{"formula": "Fe1 In6 Rh1 (111)", "sg": "Pmn21", "xc": "r2SCAN meta-GGA", "surface energy σ [J/m²]": 0.76}